DFT results

Formula	Space group	System	Functional	Remark	Defect formation energy E^f for a mid-gap Fermi level [eV]
Ba2BiInS5	Cmc2_1, #36	La incorporated on the Ba sublattice, 4a site at x = 0, y = 0.13, z = 0.37, growth conditions giving the lowest defect formation energy	r2SCAN+rVV10 with HSE06 band edges	-	-0.04
PbSe2	Pa-3	Se vacancy, in the growth that favours it most	r2SCAN+rVV10 with HSE06 band edges	further charges may be stable; From another starting structure this defect rearranged the whole cell, so a lower form exists, its energies are upper limits, and its levels may be wrong	0.33
Ruddlesden-Popper K3Zn2F7	-	vacancy on the Zn sublattice, at the chemical potential limit most favorable to the defect	r2SCAN with HSE06 band edges	further charges may be stable	-1.37
wurtzite-stannite copper cadmium germanium sulfide	Pmn2_1, #31	Sb incorporated on the Ge sublattice, at the chemical potential limit most favorable to the defect	r2SCAN with HSE06 band edges	-	1.33
Ba2SrO3	Immm	O vacancy, site 4j at 0.5 0 0.15, in the growth that favours it most	r2SCAN with HSE06 band edges	further charges may be stable	-1.14
SrTeO4	Pbcn	interstitial Sr, in the growth that favours it most	r2SCAN with HSE06 band edges	further charges may be stable	1.56
Ga2S3 (gallium(III) sulfide)	Imm2, #44	Sn incorporated on the Ga sublattice, at the chemical potential limit most favorable to the defect	r2SCAN with HSE06 band edges	-	1.27
BaSc2Te4	Pnma, #62	K incorporated on the Ba sublattice, at the chemical potential limit most favorable to the defect	r2SCAN+rVV10 with HSE06 band edges	-	-0.25
YSc2N3	P-3m1, #164	Mg incorporated on the Sc sublattice, at the chemical potential limit most favorable to the defect	r2SCAN with HSE06 band edges	-	0.98
stannite Ag2CdGeSe4	-	H interstitial, at the chemical potential limit most favorable to the defect	r2SCAN+rVV10 with HSE06 band edges	-	1.21
Cu2B2SeS3	C2, #5	F incorporated on the Se sublattice, at the chemical potential limit most favorable to the defect	r2SCAN with HSE06 band edges	-	1.99
LiTiF5	C2/c	O on F's site, site 4e at 0 0.93 0.25, in the growth that favours it most	r2SCAN with HSE06 band edges	further charges may be stable	1.49